[PET-MAD-S 1.6 (machine-learned potential)] Mo2RhPt (P4mm): unit cell volume (4 atoms) = 60.13 Å³
[GGA-PBEsol] N8Pb3Si3 (P-6): unit cell volume (Z = 1) = 192.1 Å³
[r²SCAN+rVV10] N9OP (P21/c): volume of the unit cell (44 atoms) = 595.3 Å³
[GGA-PBE] LuBi2O4Cl (P4/mmm): unit cell volume = 134.4 Å³, number of atoms in the cell = 8
[PET-OMAD-S (machine-learned potential)] GeO2 (Pna21): conventional cell volume (12 atoms) = 187.0 Å³, volume per atom = 15.59 Å³
[r2SCAN meta-GGA] intermetallic Mn6CoRu (Cmmm): conventional cell volume (16 atoms) = 215.4 Å³
[PET-MAD-S 1.6 (machine-learned potential)] Y3NbO7 (Cmmm): unit-cell volume = 295.9 Å³, number of atoms in the cell = 22
[GGA-PBEsol] V5Al3 (I-4m2): unit cell volume = 218.6 Å³, number of formula units Z = 2, volume per atom = 13.66 Å³
[SevenNet-0 (machine-learned potential)] manganese tin carbide (Mn3SnC) (Pm-3m): cell volume (Z = 1) = 59.08 Å³
[r2SCAN meta-GGA] L12 FePd3 (Pm-3m): volume of the conventional unit cell (4 atoms) = 57.68 Å³, volume per atom = 14.42 Å³
[HSE12s] Al4C2SSe (I-4): unit cell volume = 249.9 Å³, number of formula units Z = 2
[HISS] Hf4Zn2In5 (P2/m): conventional cell volume (Z = 1) = 224.0 Å³
[GGA-PBEsol] Cd2GeSiSb4 (I-4): volume of the unit cell = 485.9 Å³, number of atoms in the cell = 16, volume per atom = 30.37 Å³
[r2SCAN meta-GGA] intermetallic Rh2BeAl (Fm-3m): cell volume = 191.4 Å³, number of atoms in the cell = 16
[r2SCAN meta-GGA] BaCuH4LaO (Ama2): volume of the unit cell (Z = 4) = 473.3 Å³, volume per atom = 14.79 Å³
[GGA-PBEsol] intermetallic Pt7Ag5 (C2/m): cell volume = 371.9 Å³, number of atoms in the cell = 24